Calculated properties

| compound | symmetry | method | result |
|---|---|---|---|
| C6NbZr5 | P-3m1 | SG4 | unit cell volume 148.6 Å³; number of atoms in the cell 12 |
| Cd5SeTe4 | R-3m | GGA-PBEsol | unit cell volume (hexagonal axes, 30 atoms) 780.3 Å³; volume per atom 26.01 Å³ |
| half-Heusler LuNiSb | F-43m | PET-OMat-S+D3(BJ) (machine-learned potential) | unit cell volume 235.9 Å³; number of atoms in the cell 12 |
| Co4HfNbSi4 | Cmmm | GGA-PBEsol | unit cell volume 254.5 Å³; number of formula units Z 2 |
| Ge3Ir4 | P21/m | r²SCAN | unit cell volume 654.4 Å³; number of atoms in the cell 42 |
| HfMo2N4Nb | P3m1 | SevenNet-l3i5 (machine-learned potential) | unit cell volume 85.53 Å³; number of formula units Z 1; volume per atom 10.69 Å³ |
| CdPbSe2 | P3m1 | GGA-PBEsol | unit cell volume 391.6 Å³; number of formula units Z 3; volume per atom 32.63 Å³ |
| Hf2OZr2 | Cmce | r²SCAN | unit cell volume (20 atoms) 374.0 Å³ |
| InSe2Y | R3m | PET-OMat-S (machine-learned potential) | unit cell volume (hexagonal axes) 349.1 Å³; number of formula units Z 3 |
| AlSiTe3 | C2/m | r2SCAN+D3(BJ) | unit cell volume (Z = 4) 582.3 Å³; volume per atom 29.11 Å³ |
| AsGa2Ir3Li3ScTa2 | Imm2 | HSE | unit cell volume 347.8 Å³; number of atoms in the cell 24; volume per atom 14.49 Å³ |
| MgMnGeO4 | Pnma | r2SCAN+U | unit cell volume 325.6 Å³; number of atoms in the cell 28; volume per atom 11.63 Å³ |